Calculated properties

rev-vdW-DF2 gives Sb3As5Se12 (space group Pm) a conventional cell volume (Z = 1) of 512.6 Å³.
DFT (r2SCAN) predicts that LaSO3Cl (space group P21/m) has a cell volume (12 atoms) of 272.4 Å³ and a volume per atom of 22.70 Å³.
PBE+D3(BJ) gives ordered W0.5Mo0.5SeTe (space group Pmn2_1) a unit-cell volume of 276.9 Å³ and a number of atoms in the cell of 12.
BEEF-vdW predicts that Pd3AgSn2Sb6 (space group R-3) has a conventional cell volume (hexagonal axes) of 906.2 Å³, a number of formula units Z of 3 and a volume per atom of 25.17 Å³.
hybrid DFT (HSE06) gives Cs2AgAuCl2Br4 (space group I4/mmm) a unit-cell volume of 699.1 Å³ and a number of formula units Z of 2.
DFT (PBEsol) predicts that KAg3Te2 (space group C2/m) has a unit cell volume (Z = 4) of 637.7 Å³.
DFT (r2SCAN) predicts that ScZr2Zn (space group P4/mmm) has a cell volume of 82.40 Å³, a number of atoms in the cell of 4 and a volume per atom of 20.60 Å³.
PET-OMat-S (machine-learned potential) gives In5P2AsSb2 (space group Imm2) a cell volume V of 616.4 Å³, a number of formula units Z of 2 and a volume per atom of 30.82 Å³.
r2SCAN+U+rVV10 gives Fe2OCl4 (space group C2/m) a cell volume of 898.8 Å³, a number of formula units Z of 6 and a volume per atom of 21.40 Å³.
DFT (r2SCAN) gives Sr3Au8Ga3 (space group C2/m) a cell volume of 605.9 Å³ and a number of formula units Z of 2.
DFT (PBEsol) predicts that ordered Ca2Mg0.5Zn0.5O3 (space group C2/m) has a volume of the conventional unit cell of 290.6 Å³ and a number of atoms in the cell of 24.
DFT (r2SCAN) gives Mg2SeS3 (space group Pm) a unit-cell volume of 129.6 Å³ and a number of formula units Z of 1.
BLYP gives YSe2 (space group P42/mnm) a unit cell volume (Z = 2) of 198.0 Å³.
r2SCAN+rVV10 gives TaRhCo4 (space group F-43m) a unit-cell volume (Z = 4) of 292.5 Å³ and a volume per atom of 12.19 Å³.
rigid-ion Morse (force field) gives Ba2SrZr3O9 (space group P-3m1) a cell volume V of 219.7 Å³, a number of atoms in the cell of 15 and a volume per atom of 14.64 Å³.
r2SCAN+SOC gives BeCd2Hg2Se5 (space group I-4m2) a cell volume V (20 atoms) of 527.2 Å³.
DFT (r2SCAN) gives Ca2YP (space group P3m1) a cell volume V of 270.7 Å³, a number of formula units Z of 2 and a volume per atom of 33.84 Å³.
DFT (r2SCAN) gives Sc4RuCu2Ga (space group R-3m) a cell volume V (hexagonal axes, 24 atoms) of 413.7 Å³.
DFT (r2SCAN) predicts that Y2AgSe (space group Cmcm) has a volume of the conventional unit cell (Z = 4) of 392.1 Å³.
PET-MAD-S 1.6 (machine-learned potential) predicts that LuRuB (space group P-62m) has a unit-cell volume (9 atoms) of 126.3 Å³.
PBE0 gives SmScO3 (space group Pnma) a unit cell volume of 252.8 Å³ and a number of formula units Z of 4.
PET-OMat-S+D3(BJ) (machine-learned potential) gives In2SeS (space group Cm) a volume of the conventional unit cell of 221.6 Å³ and a number of atoms in the cell of 8.
PET-OMat-S (machine-learned potential) predicts that CaEuAl8 (space group Cmmm) has a unit cell volume of 425.0 Å³, a number of formula units Z of 2 and a volume per atom of 21.25 Å³.
DFT (PBEsol) gives Sr2ErPt4Al3 (space group P-4m2) a volume of the unit cell of 208.0 Å³, a number of formula units Z of 1 and a volume per atom of 20.80 Å³.
DFT (r2SCAN) predicts that NdRu2Si2 (space group I4/mmm) has a unit-cell volume of 172.8 Å³, a number of atoms in the cell of 10 and a volume per atom of 17.28 Å³.
revTPSS gives NbW4MoC6 (space group P-6m2) a cell volume (Z = 1) of 126.0 Å³.
DFT (LDA) gives ordered Cd0.75Zn0.25Se0.25Te0.75 (space group R3m) a cell volume V (hexagonal axes) of 729.7 Å³ and a number of atoms in the cell of 24.
DFT (r2SCAN) gives BaBAsO5 (space group P3121) a volume of the conventional unit cell (24 atoms) of 330.5 Å³.
DFT (PBE) gives Li2EuCu2Ge2 (space group R-3m) a cell volume V (hexagonal axes, Z = 3) of 370.9 Å³ and a volume per atom of 17.66 Å³.
PET-OMAD-S (machine-learned potential) predicts that ordered In0.2Ga0.8P0.2As0.8 (space group R3m) has a unit-cell volume (hexagonal axes, 30 atoms) of 697.5 Å³ and a volume per atom of 23.25 Å³.
DFT (r2SCAN) gives Nb4GaC2As (space group P-6m2) a cell volume of 115.5 Å³ and a number of atoms in the cell of 8.
PET-MAD-S 1.6 (machine-learned potential) predicts that V6Ga2C (space group I4/mmm) has a unit cell volume (Z = 2) of 230.4 Å³.